First-principles data

Q: What does Boltzmann equation in r²SCAN+rVV10 give for ZnPo (F-43m)?
A: The r²SCAN+rVV10 κl,avg at T = 300 K is 10.64 W/m-K.